First-principles data

With r2SCAN, we obtain for monoclinic Np2O8Pb (space group C2/m) a theoretical VBM–CBM gap of 0.95 eV.

With r2SCAN, we obtain for Nb6VAl (space group Cmmm) a magnetic moment of 0.17 μB per atom.

Calculations on holes in AgMgF3 (space group R-3c) with r2SCAN + spin-orbit coupling (remark: The holes are so heavy that they may hop rather than move in bands, which the calculation assumes) yield a 300 K Seebeck coefficient when doped to 1e+18 carriers per cubic centimeter of 875 uV/K, a 300 K Seebeck coefficient when doped to 1e+19 carriers per cubic centimeter of 677 uV/K, a 300 K Seebeck coefficient when doped to 1e+20 carriers per cubic centimeter of 478 uV/K and a 300 K Seebeck coefficient when doped to 1e+21 carriers per cubic centimeter of 281 uV/K.

Calculations on tetragonal CoIn5La (space group P4/mmm) (sheared by +0.75% between the [100] and [001] axes) with TM yield a theoretical VBM–CBM gap of 0.00 eV.

Calculations on Mg15Zr (space group P-6m2) with r2SCAN yield a Zr 4d PDOS at EF (states/eV/Zr atom) of 1.91.

Calculations on HfTi2Zn3 (space group P-3m1) with r2SCAN yield a Vzz at the Hf nucleus of -2.01 ×10²¹ V/m², a ηQ(Hf) of 0.00, an absolute value of eQV_zz/h at the hafnium nucleus of 163 MHz, a Hf NQR frequency ν_NQR (highest line) of 35.0 MHz, a Vzz at the Ti nucleus of 0.20 ×10²¹ V/m² and a ηQ(Ti) of 0.00.

With r2SCAN, we obtain for CuCo2Se4 (space group C2/m) an interband ε2 at 0.5 eV of 18, an interband ε2 at 0.75 eV of 24, an interband ε2 at 1 eV of 24, an interband ε2 at 1.25 eV of 25, an interband ε2 at 1.5 eV of 19 and an interband ε2 at 2 eV of 23.

With LDA, we obtain for Sn7Ge4C (space group P3m1) a DOS near EF (about ±0.4 eV) of 0.203 states/eV per atom.

With r2SCAN, we obtain for hexagonal Al3Ca3Si2Zn (space group P-62m) an average Bader volume of Ca of 13.6 Å^3, an average Bader volume of Zn of 24.6 Å^3, an average Bader volume of Al of 17.1 Å^3 and an average Bader volume of Si of 33.4 Å^3.

Calculations on orthorhombic CdHgTe2 (space group Pbam) with DD-RSH-CAM with spin-orbit coupling yield an offset of the lowest direct gap above the band gap calculated with DD-RSH-CAM of 0.00 eV.

With MACE-MPA-0 (machine-learned potential), we obtain for tetragonal Ba4Hf3O10 (space group I4/mmm) (remark: without LO-TO splitting) a highest Γ-point phonon frequency of 702 cm^-1.

With r2SCAN, we obtain for Y5Ru4In (space group P4/mmm) a CIELAB lightness L* of 73, a CIELAB red-green coordinate a* of 6, a CIELAB b* of 5 and a C* of 8.

Calculations on Sr2AgRuO6 (space group R3) with r2SCAN yield a Curie temperature of 392 K, a mean-field ordering temperature of 533 K, a Curie–Weiss θ of -297 K, a width of the magnon spectrum of 338 meV, a quadratic spin-wave dispersion coefficient of 1700 meV Å² and an A_exch of 5.1 pJ/m.

Calculations on conduction-band electrons in orthorhombic Al2InN3 (space group Cmc21) with HSE06 + spin-orbit coupling yield a peak relaxation-time-normalized power factor at room temperature of 2.1 ×10¹⁰ W/(m K² s), a peak relaxation-time-normalized power factor at 600 K of 5.9 ×10¹⁰ W/(m K² s) and a peak relaxation-time-normalized power factor at 900 K of 11 ×10¹⁰ W/(m K² s).

Calculations on TiSnSe4 (space group C2/m) with r2SCAN+rVV10 yield a λ at the reflectance dip of 560 nm and a dip reflectance of 29 %.

With r2SCAN+rVV10, we obtain for orthorhombic BrRb3S (space group Pnma) an electron density-of-states effective mass of 0.38 mₑ, an effective density of states for electrons at room temperature of 5.9e+18 cm⁻³, an energy separation between the two lowest conduction bands of 0.39 eV, a mh* of 8.4 mₑ, a density-of-states mass md* for holes of 9.7 mₑ and an effective DOS Nv (T = 300 K) of 7.6e+20 cm⁻³.

With r2SCAN+U+rVV10 shifted to the HSE06 gap, we obtain for triclinic Cl6HTlV (space group P1) a theoretical offset of the absorption onset above the band gap of 0.08 eV, a direct absorption onset at α = 10 μm⁻¹ of 3.57 eV, an α at 589 nm (direct transitions only) of 0.00 per μm and a η_max of an ideal 0.5 μm thick solar cell (direct transitions only) of 10.0 %.

With r2SCAN + spin-orbit coupling, we obtain for orthorhombic Pd2Pt5Rh (space group Fmmm) a magnetic hardness parameter κ of 5.82, a theoretical maximum energy product of 31 kJ/m³ and a spin magnetisation of 0.40 T.

Calculations on the (110) facet of tetragonal Au5Ca4In (space group P4/mmm) (thickness t = 7.6 Å) with PBEsol yield a surface energy per unit area of 0.67 J/m².

With HSE06+D3(BJ), we obtain for monoclinic C4H7I2NS2 (space group Cc) (at a pressure of 2.5 GPa) (remark: doubtful) a conduction-band effective mass of 7.86 mₑ.

With WC, we obtain for trigonal NbTaZr (space group P3m1) (-3.6% (0001) biaxial strain, out-of-plane dimension fixed) a DOS near EF (about ±0.2 eV) of 1.237 states/eV per atom, a mean carrier speed at the Fermi energy of 3.293 10⁵ m/s, a strain energy per atom of 55.55 meV per atom and a mean biaxial stress (tension positive) of -14.05 GPa.

Calculations on H in an interstitial position paired with an O interstitial in α-quartz silicon(IV) oxide (space group P3221) with r2SCAN (remark: H_i–O_i(-3) may not be converged; at or just beyond a band edge in HSE06) yield a charge-state transition level (-1/-3) referenced to the VBM of 6.89 eV.

With HSE06, we obtain for Ca2ScSbO6 (space group P21/c) a theoretical minimum direct energy gap of 5.98 eV, a theoretical Eg^SOC of 5.79 eV and a theoretical smallest same-k valence-to-conduction gap with SOC of 5.98 eV.

With r2SCAN+rVV10, we obtain for Rb2HgSe2 (space group Ibam) a B/G ratio of 3.14, a compressional wave velocity of 2.49 km/s, a transverse speed of sound of 1.18 km/s, a vm of 1.33 km/s, a Debye temperature TD of 121 K and a minimal lattice thermal conductivity (k_min) of 0.25 W/(m·K).